Calculated properties

r2SCAN meta-GGA run on LaYO4 (Cm), (0 1 0) surface, LaYO4-terminated, with LaYO4 beneath finished: outer atoms move out from slab middle (La) = 0.02 Å, outer atoms move out from slab middle (Y) = -0.30 Å